Calculated properties

formula  symmetry  functional  Wulff shape elongation  Wulff shape flatness  percentage area of the main crystallographic form in the equilibrium habit [%]  weighted surface energy of the Wulff shape [J/m²]  ΔEf (5 nm particle) [eV per atom]  Wulff shape sphericity Ψ
AsBiIn2  I-42d, no. 122  r2SCAN+rVV10  1  1  60  0.54  -0.037  0.92